Calculated properties

Formula, Space group, Case, Method, Remark, Result
ScHf₃Mo₈, "R3m, no. 160", -, DFT-r2SCAN, -, dNN(Mo–Mo) 2.67 Å; nearest-neighbour Hf–Mo distance 3.12 Å; nearest-neighbour Sc–Mo distance 3.13 Å
SrInMoF₆, "P-31c, no. 163", -, r2SCAN+U, -, incompressibility 25 GPa
Cs6BiSbTe6, R3m, -, MACE-MPA-0+D3(BJ) (machine-learned potential), -, elastic tensor component C44 5.77 GPa; max. Γ phonon freq. (computed cell) 158.8 cm^-1; energy relative to the composition-weighted average of Cs₃SbTe₃ and Cs₃BiTe₃ in their R3m forms 1.134 meV atom⁻¹; Poisson's ratio (Hill) 0.249; longitudinal sound velocity vl (polycrystalline) 2.011 km s⁻¹; transverse sound velocity vt of the polycrystalline aggregate 1.162 km s⁻¹
Na₂AgTlCl₆, "R3, no. 146", "Pb atom occupying a Tl lattice site (Pb_Tl), 1 out of 4", DFT-PBEsol, doubtful, net spin magnetisation per cell 0.208 Bohr magnetons; max. atomic spin moment ms 0.023 Bohr magnetons